Simulation summary

formula  symmetry  method  interlayer sliding barrier [meV/Å^2]  barrier height for layer gliding (at the higher-barrier gap where there are two) [meV/Å^2]
SbSI  P-3m1  r²SCAN+D4  0.98  1.73
InBiSe3  P321  r²SCAN+rVV10  0.60  0.64
CrTeSe4  P2/m  r²SCAN+rVV10  2.11  2.11
PSe2  C2  optB86b-vdW  4.39  4.39